First-principles data

When hexagonal Mo2Fe3Si (P63/mmc) is calculated with r²SCAN, the states at the Fermi level per eV per atom of its element (Mo 4d) is 0.63, the states at the Fermi level per eV per atom of its element (Fe 3d) is 0.50 and the states at the Fermi level per eV per atom of its element (Si 3p) is 0.10.

When orthorhombic Y3CoB7 (Cmcm) is calculated with r²SCAN, the states at the Fermi level per eV per atom of its element (Y 4d) is 0.35, the states at the Fermi level per eV per atom of its element (Co 3d) is 0.56 and the states at the Fermi level per eV per atom of its element (B 2p) is 0.093.

When HfZrPt (P4/mmm) is calculated with r²SCAN, the states at the Fermi level per eV per atom of its element (Hf 5d) is 0.42, the states at the Fermi level per eV per atom of its element (Zr 4d) is 0.47 and the states at the Fermi level per eV per atom of its element (Pt 5d) is 0.19.

We ran r²SCAN on cubic ThAu2In (Fm-3m) and found that its states at the Fermi level per eV per atom of its element (Th 6d) is 0.50, its states at the Fermi level per eV per atom of its element (Th 5f) is 0.40, its states at the Fermi level per eV per atom of its element (Au 5d) is 0.065, its states at the Fermi level per eV per atom of its element (In 5s) is 0.080 and its states at the Fermi level per eV per atom of its element (In 5p) is 0.49.

We ran r²SCAN on rhombohedral LaRhIr2Al4 (R-3m) and found that its states at the Fermi level per eV per atom of its element (La 5d) is 0.74, its states at the Fermi level per eV per atom of its element (La 4f) is 0.090, its states at the Fermi level per eV per atom of its element (Rh 4d) is 0.25, its states at the Fermi level per eV per atom of its element (Ir 5d) is 0.31 and its states at the Fermi level per eV per atom of its element (Al 3p) is 0.21.

When orthorhombic ZrGa2 (Imma) is calculated with r²SCAN, the states at the Fermi level per eV per atom of its element (Zr 4d) is 0.32, the states at the Fermi level per eV per atom of its element (Ga 4s) is 0.005 and the states at the Fermi level per eV per atom of its element (Ga 4p) is 0.055.

When orthorhombic VNiPt4 (Cmmm) is calculated with r²SCAN, the states at the Fermi level per eV per atom of its element (V 3d) is 1.14, the states at the Fermi level per eV per atom of its element (Ni 3d) is 1.50 and the states at the Fermi level per eV per atom of its element (Pt 5d) is 0.58.

We ran r²SCAN on monoclinic Ca3Cu3Zn (C2/m) and found that its states at the Fermi level per eV per atom of its element (Ca 3d) is 0.48, its states at the Fermi level per eV per atom of its element (Cu 3d) is 0.058 and its states at the Fermi level per eV per atom of its element (Zn 3d) is 0.006.

We ran r²SCAN+rVV10 on monoclinic La6P2NSe3 (C2/m) and found that its states at the Fermi level per eV per atom of its element (La 5d) is 0.62, its states at the Fermi level per eV per atom of its element (La 4f) is 0.093, its states at the Fermi level per eV per atom of its element (P 3p) is 0.067, its states at the Fermi level per eV per atom of its element (N 2p) is 0.047 and its states at the Fermi level per eV per atom of its element (Se 4p) is 0.067.

We ran r²SCAN on Y3Mg7 (C2/m) and found that its states at the Fermi level per eV per atom of its element (Y 4d) is 1.46.

We ran r²SCAN on tetragonal Ni12GaSi3 (P4/mmm) and found that its states at the Fermi level per eV per atom of its element (Ni 3d) is 0.71, its states at the Fermi level per eV per atom of its element (Ga 4s) is 0.018, its states at the Fermi level per eV per atom of its element (Ga 4p) is 0.047 and its states at the Fermi level per eV per atom of its element (Si 3p) is 0.061.

We ran r²SCAN+rVV10 on monoclinic Ba6S2I3Br (C2/m) and found that its states at the Fermi level per eV per atom of its element (Ba 5d) is 0.83, its states at the Fermi level per eV per atom of its element (S 3p) is 0.040, its states at the Fermi level per eV per atom of its element (I 5p) is 0.039 and its states at the Fermi level per eV per atom of its element (Br 4p) is 0.037.

When Cs3HgSn4 (Pmmn) is calculated with r²SCAN, the states at the Fermi level per eV per atom of its element (Hg 5d) is 0.016, the states at the Fermi level per eV per atom of its element (Sn 5s) is 0.009 and the states at the Fermi level per eV per atom of its element (Sn 5p) is 0.56.

When trigonal MnTi3S6 (P-31c) is calculated with r²SCAN, the states at the Fermi level per eV per atom of its element (Mn 3d) is 0.19, the states at the Fermi level per eV per atom of its element (Ti 3d) is 1.19 and the states at the Fermi level per eV per atom of its element (S 3p) is 0.080.

We ran r²SCAN on tetragonal Ru2MoSi (P4/mmm) and found that its states at the Fermi level per eV per atom of its element (Ru 4d) is 0.51, its states at the Fermi level per eV per atom of its element (Mo 4d) is 0.76 and its states at the Fermi level per eV per atom of its element (Si 3p) is 0.10.

We ran r²SCAN on orthorhombic Ca3La2Y2 (Cmmm) and found that its states at the Fermi level per eV per atom of its element (Ca 3d) is 0.76, its states at the Fermi level per eV per atom of its element (La 5d) is 1.21, its states at the Fermi level per eV per atom of its element (La 4f) is 0.10 and its states at the Fermi level per eV per atom of its element (Y 4d) is 1.13.

We ran r²SCAN on tetragonal TaPd2Pt (I4/mmm) and found that its states at the Fermi level per eV per atom of its element (Ta 5d) is 0.71, its states at the Fermi level per eV per atom of its element (Pd 4d) is 0.13 and its states at the Fermi level per eV per atom of its element (Pt 5d) is 0.20.

We ran r²SCAN on Ba2Mg3AgSn4 (P-4m2) and found that its states at the Fermi level per eV per atom of its element (Ba 5d) is 0.29, its states at the Fermi level per eV per atom of its element (Ag 4d) is 0.11, its states at the Fermi level per eV per atom of its element (Sn 5s) is 0.027 and its states at the Fermi level per eV per atom of its element (Sn 5p) is 0.56.

We ran r²SCAN+rVV10 on monoclinic TaS4I (C2/c) and found that its states at the Fermi level per eV per atom of its element (Ta 5d) is 0.27, its states at the Fermi level per eV per atom of its element (S 3p) is 0.035 and its states at the Fermi level per eV per atom of its element (I 5p) is 0.048.

We ran r²SCAN+rVV10 on Ca3LaNi2 (C2/m) and found that its states at the Fermi level per eV per atom of its element (Ca 3d) is 0.48, its states at the Fermi level per eV per atom of its element (La 5d) is 1.23, its states at the Fermi level per eV per atom of its element (La 4f) is 0.081 and its states at the Fermi level per eV per atom of its element (Ni 3d) is 0.44.

We ran r²SCAN on cubic LaScIr4 (F-43m) and found that its states at the Fermi level per eV per atom of its element (La 5d) is 0.44, its states at the Fermi level per eV per atom of its element (La 4f) is 0.031, its states at the Fermi level per eV per atom of its element (Sc 3d) is 0.23 and its states at the Fermi level per eV per atom of its element (Ir 5d) is 0.47.

When rhombohedral Zr6OS (R-3) is calculated with r²SCAN, the states at the Fermi level per eV per atom of its element (Zr 4d) is 0.56, the states at the Fermi level per eV per atom of its element (O 2p) is 0.034 and the states at the Fermi level per eV per atom of its element (S 3p) is 0.018.

We ran r²SCAN on monoclinic La4IrPd (P21/m) and found that its states at the Fermi level per eV per atom of its element (La 5d) is 1.13, its states at the Fermi level per eV per atom of its element (La 4f) is 0.11, its states at the Fermi level per eV per atom of its element (Ir 5d) is 0.24 and its states at the Fermi level per eV per atom of its element (Pd 4d) is 0.14.

When triclinic PtGe13Si17P (P1) is calculated with r²SCAN, the states at the Fermi level per eV per atom of its element (Pt 5d) is 0.59, the states at the Fermi level per eV per atom of its element (Ge 4s) is 0.023, the states at the Fermi level per eV per atom of its element (Ge 4p) is 0.10, the states at the Fermi level per eV per atom of its element (Si 3p) is 0.095 and the states at the Fermi level per eV per atom of its element (P 3p) is 0.16.

When triclinic Pd4Pt2Ga (P1) is calculated with r²SCAN, the states at the Fermi level per eV per atom of its element (Pd 4d) is 0.92, the states at the Fermi level per eV per atom of its element (Pt 5d) is 1.32, the states at the Fermi level per eV per atom of its element (Ga 4s) is 0.084 and the states at the Fermi level per eV per atom of its element (Ga 4p) is 0.16.

We ran r²SCAN on rhombohedral Mg2Pd3Sn (R-3m) and found that its states at the Fermi level per eV per atom of its element (Pd 4d) is 0.13, its states at the Fermi level per eV per atom of its element (Sn 5s) is 0.019 and its states at the Fermi level per eV per atom of its element (Sn 5p) is 0.35.

When LaMgAg (P-62m) is calculated with r²SCAN, the states at the Fermi level per eV per atom of its element (La 5d) is 1.76, the states at the Fermi level per eV per atom of its element (La 4f) is 0.20 and the states at the Fermi level per eV per atom of its element (Ag 4d) is 0.053.

When hexagonal Mn2NiN (P63/mmc) is calculated with r²SCAN, the states at the Fermi level per eV per atom of its element (Mn 3d) is 0.40, the states at the Fermi level per eV per atom of its element (Ni 3d) is 0.67 and the states at the Fermi level per eV per atom of its element (N 2p) is 0.20.

We ran r²SCAN on monoclinic Ti4Mo5 (C2/m) and found that its states at the Fermi level per eV per atom of its element (Ti 3d) is 1.05 and its states at the Fermi level per eV per atom of its element (Mo 4d) is 0.79.

We ran r²SCAN on Fe4Rh5 (I4/mmm) and found that its states at the Fermi level per eV per atom of its element (Fe 3d) is 0.33 and its states at the Fermi level per eV per atom of its element (Rh 4d) is 1.03.

We ran r²SCAN+U on monoclinic TlCoTc2O8 (C2/m) and found that its states at the Fermi level per eV per atom of its element (Tl 6s) is 0.006, its states at the Fermi level per eV per atom of its element (Tl 6p) is 0.047, its states at the Fermi level per eV per atom of its element (Co 3d) is 0.39, its states at the Fermi level per eV per atom of its element (Tc 4d) is 0.66 and its states at the Fermi level per eV per atom of its element (O 2p) is 0.13.

When monoclinic La2RhAgIn (P21/m) is calculated with r²SCAN, the states at the Fermi level per eV per atom of its element (La 5d) is 0.84, the states at the Fermi level per eV per atom of its element (La 4f) is 0.089, the states at the Fermi level per eV per atom of its element (Rh 4d) is 0.26, the states at the Fermi level per eV per atom of its element (Ag 4d) is 0.045, the states at the Fermi level per eV per atom of its element (In 5s) is 0.050 and the states at the Fermi level per eV per atom of its element (In 5p) is 0.61.